First-principles data

SrNi₂Rh₃ [P6/mmm] was studied in DFT-r2SCAN (remark: metallic, and in good metals electrons carry most of the heat), where its ratio of bulk to shear moduli (K/G) equals 2.12, its compressional wave velocity equals 5.24 km/s, its speed of sound (transverse waves) equals 2.82 km/s, its Debye velocity equals 3.15 km/s, its θD equals 372 K and its minimum phonon thermal conductivity equals 0.95 W m-1 K-1.

Within DFT-r2SCAN, a (0001) slab of Ca₂NBr [R-3m] (top layer half a plane of Br, then Ca) is found to have a vertical relaxation of surface bromine (negative towards the centre of the slab) of -0.16 Å.

Within DFT (LDA), C₁₄H₁₂Ag₂F₆N₄O₄ [P-1] (remark: doubtful: it includes the strain energy of another functional's geometry) is found to have a formation energy per atom of -0.65 eV atom⁻¹.

Within PET-MAD-S 1.6+D3(BJ) (machine-learned potential), Ar [R-3m] (pressure: 2 GPa) is found to have a relative enthalpy ΔH vs. the body-centered cubic structure of -14.01 meV/atom.

Within r2SCAN+rVV10, B₃N₃I₂ [C2] is found to have a magnetic moment per atom of 0.00 μ_B/atom.

W₈AlB₃ [P422] was studied in DFT-HSE06, where its calculated band gap equals 0.00 eV.

Cu₃Rh₃S₈ [R-3m] was studied in DFT-r2SCAN, where its mean imaginary dielectric constant ε₂ due to interband transitions at wavelengths of 800 to 2500 nm equals 15.

Within DFT-r2SCAN, Ni₆CuSb [P-6m2] is found to have a N(EF) of 0.80 per eV per atom.

Within DFT-r2SCAN, Sr₃In₂Si₄ [C2/m] is found to have an average net Bader charge per Sr atom of 1.35 e, an average net Bader charge per In atom of 0.08 e and an average net Bader charge per Si atom of -1.05 e.

CsRuH₂F₈ [C2/m] was studied in DFT-r2SCAN, where its magnetic moment per atom equals 0.00 μ_B/atom.

HfTaNb2C2 [P3m1] was studied in PET-OMAD-S (machine-learned potential), where its V/N equals 14.3 Å^3/atom.

Within r2SCAN+rVV10 with HSE06 band edges, titanium nitride (001) on a lithium niobate (11−20) substrate is found to have an n-type Schottky barrier height of 0.861 eV.

Experimentally, Si3N4 (amorphous) has a surface electron affinity of 2.1 eV. A (111) slab of spinel Si₃N₄ (top layer half a plane of Si, then Si and 4 N, from the bulk band edges) was studied in DFT-HSE06, where its surface electron affinity (EA) equals 1.63 eV.

Ag₄InBi [F-43m] was studied in mBJ, where its calculated ε(lowest unoccupied) − ε(highest occupied) equals 0.000 eV.

A (20-1) slab of Y₆C₂N [C2/m] was studied in r2SCAN+rVV10, where its vacuum work function equals 3.85 eV.

BaZnF₄ [Cmc2₁] was studied in DFT-r2SCAN, where its me* equals 0.54 m_0.

Within DFT-r2SCAN, CaLaMg2In2 [P-3m1] is found to have a N(EF) of 0.46 per eV per atom.

Within DFT-HSE06, Hf4IrAs [P4/mcc] (remark: doubtful: it includes the strain energy of another functional's geometry) is found to have a formation energy per atom of -0.81 eV atom⁻¹.

InGa₂MoO₆ [C2/c] was studied in r2SCAN+U, where its maximum spin moment within an atomic sphere equals 1.78 μ_B.

LaPt₄Al₆ [P-6m2] was studied in DFT-r2SCAN, where its C11 equals 223 GPa, its C12 equals 114 GPa, its C13 equals 112 GPa, its C33 equals 230 GPa and its C44 equals 65.6 GPa.

Mg2ZnCdO4 [P-1] was studied in DFT-PBEsol, where its median energy of optical transitions equals 7.902 eV and its energy relative to the ordered C2/m structure equals 0.268 meV/atom.

Ca₄Au₁₀In₃ [Cmce] was studied in DFT-r2SCAN, where its C11 equals 108 GPa, its C12 equals 65.3 GPa, its C13 equals 60.9 GPa, its C22 equals 124 GPa, its C23 equals 67.5 GPa and its C33 equals 125 GPa.

Within DFT-r2SCAN, Sr4GaBi [C2/c] is found to have a site-resolved magnetic moment (Ga) of 0.04 μ_B and a site-resolved magnetic moment (Bi) of 0.04 μ_B.

Ca3W2N6 [I4/mmm] (-3.6% biaxial strain in the (001) plane) was studied in DFT-r2SCAN, where its calculated band gap equals 0.00 eV.

Within the Bethe-Salpeter equation (on r2SCAN's bands), HgBe₃F₆ [R3m] (gap: G0W0) is found to have a S1 exciton binding energy (BSE) of 1.936 eV, an energy offset ΔE of the lowest optically bright exciton from the lowest singlet state of 0.000 meV, a splitting between the lowest singlet and the first non-dark singlet of 0.000 meV, a total oscillator strength per unit volume of the lowest-energy bright exciton of 0.29 per nm³, a first bright exciton's oscillator strength in its most strongly absorbed polarisation of 0.4 per nm³ and a singlet–triplet energy gap ΔEST of 1031.8 meV.

Within SG4, TiAuZnGa [Pmmm] is found to have a lowest optical phonon frequency at Γ (imaginary shown as negative) of 96.39 cm⁻¹.

Within DFT-r2SCAN, MnCo₂NiGa₄ [R-3m] is found to have a number of electrons in occupied 4s states per Ga atom of 1.1, a centre of gravity of the occupied Ga 4s states with respect to the Fermi energy of -7.87 eV, a number of electrons in occupied 4p states per Ga atom of 2.4 and a centre of gravity of the occupied Ga 4p states with respect to the Fermi energy of -4.66 eV.

Within DFT-r2SCAN, SrRh₂Sb₂ [P4/nmm] is found to have a magnetic moment per atom of 0.00 μ_B/atom.

Ag3InF6 [P21/c] was studied in DD-RSH-CAM with spin-orbit coupling, where its calculated DD-RSH-CAM minimum direct gap minus fundamental gap equals 0.00 eV.

a MoSeTe/W₀.₇₅Mo₀.₂₅S₂ heterobilayer was studied in r2SCAN+rVV10 with HSE06 band edges, where its conduction band offset (top layer relative to the bottom layer) equals 0.466 eV.

Within DFT-r2SCAN, the (100) surface of AlTiNbO6 [P42nm] (ending in 3 O over AlTiNb) is found to have a surface formation energy of 1.10 J/m2.

Substitutional selenium on the phosphorus site in MgP₂ [P4₃2₁2] (Wyckoff 8b, (x, y, z) = (0.02, 0.02, 0.63)) was studied in DFT-HSE06 (remark: further charges may be stable), where its (+1/-1) transition level above the valence band equals 1.53 eV and its (+1/-1) transition level below the conduction band equals 0.63 eV.